Computed values

Within r2SCAN, HgGa4As4S (R3m) (at 600 K) is found to have a median velocity of phonons carrying heat along the worst-conducting direction of 1.3 km/s and a median relaxation time τ of the heat carriers in the most thermally resistive direction of 6.9 ps.